Simulation summary

Zr2Ta4Mo2Si3Ge in C2 by DFT-PBEsol -> unit cell volume 390.6 Å³, number of atoms in the cell 24, volume per atom 16.28 Å³
Bi4O5Se in #2 by DFT-PBEsol -> cell volume V (20 atoms) 351.0 Å³
half-Heusler GdPdSb by vdW-DF-cx+U -> unit cell volume 284.4 Å³, number of atoms in the cell 12, volume per atom 23.70 Å³
CaBiVO5 in Pbca by r2SCAN+U -> unit cell volume (64 atoms) 950.4 Å³
Al5P2AsBi2 in #119 by revTPSS -> unit cell volume 502.8 Å³, number of atoms in the cell 20
NaCl-type HfC by DFT-PBEsol -> volume of the unit cell (Z = 4) 97.92 Å³
WS3 in P6/mmm by DFT-PBE -> cell volume 334.6 Å³, number of atoms in the cell 12, volume per atom 27.89 Å³
NbZrCN in #160 by MS1 -> volume of the conventional unit cell (hexagonal axes, 12 atoms) 140.4 Å³
intermetallic MgIr2In in #225 by DFT-PBEsol -> volume of the conventional unit cell 249.3 Å³, number of atoms in the cell 16
TlCr5Se8 in C2/m by r2SCAN+D4 -> conventional cell volume 607.3 Å³, number of formula units Z 2
B5N4As in Imm2 by GFN1-xTB (tight binding) -> volume of the conventional unit cell (20 atoms) 145.1 Å³
magnesium telluride (MgTe) in #216 by DFT (r2SCAN) -> unit cell volume (Z = 4) 270.2 Å³
BaAgC8 in P6mm by r2SCAN+rVV10 -> cell volume (Z = 6) 916.2 Å³
intermetallic Ru4RhPt3 in #99 by DFT (r2SCAN) -> unit cell volume 113.6 Å³, number of atoms in the cell 8
rubidium lithium vanadium oxide (Rb2LiVO4) in #36 by r2SCAN+rVV10 -> unit cell volume (32 atoms) 526.7 Å³
tetragonal SrCuO2 by DFT (r2SCAN) -> cell volume (4 atoms) 52.64 Å³
intermetallic MoPd4 in #87 by DFT (r2SCAN) -> volume of the conventional unit cell 148.1 Å³, number of formula units Z 2
Ag16Hg7RhSi8O32 in Cmm2 by DFT (r2SCAN) -> unit cell volume 1810 Å³, number of atoms in the cell 128
AlInSb2 in P3m1 by DFT-PBEsol -> cell volume V 348.3 Å³, number of formula units Z 3
K3H2F in #139 by DFT (r2SCAN) -> unit cell volume 251.2 Å³, number of formula units Z 2
calcium nickel carbide (CaNiC) in #131 by DFT-PBEsol -> unit cell volume (6 atoms) 92.32 Å³, volume per atom 15.39 Å³
BaCu2Al3 in P6/mmm by DFT (r2SCAN) -> volume of the unit cell 115.1 Å³, number of formula units Z 1, volume per atom 19.18 Å³
BeCd3Te4 in I-42m by r2SCAN+SOC -> volume of the unit cell 505.1 Å³, number of atoms in the cell 16
antiperovskite Ca3NBi in Pm-3m by DFT (r2SCAN) -> volume of the unit cell 117.3 Å³, number of atoms in the cell 5
CuGaSnS4 in I-4 by hybrid DFT (HSE06) -> unit cell volume 307.9 Å³, number of atoms in the cell 14
intermetallic CoPt2Ni in #12 by EAM (force field) -> volume of the conventional unit cell 102.0 Å³, number of formula units Z 2, volume per atom 12.75 Å³
Cd4SeSPo2 in #82 by DFT (r2SCAN) -> volume of the conventional unit cell 515.9 Å³, number of atoms in the cell 16
Y4In3 in R-3 by DFT (r2SCAN) -> cell volume (hexagonal axes) 1154 Å³, number of formula units Z 6
Mg2SSe in Pmn21 by hybrid DFT (HSE06) -> unit cell volume (8 atoms) 194.8 Å³
ErNi4Ir in P6/mmm by DFT (r2SCAN) -> conventional cell volume 253.3 Å³, number of formula units Z 3
CdAlSbS in #160 by DFT-PBEsol -> volume of the unit cell (hexagonal axes) 321.8 Å³, number of atoms in the cell 12, volume per atom 26.82 Å³
Ti4SbN2S in #187 by DFT (r2SCAN) -> unit cell volume (8 atoms) 106.5 Å³, volume per atom 13.31 Å³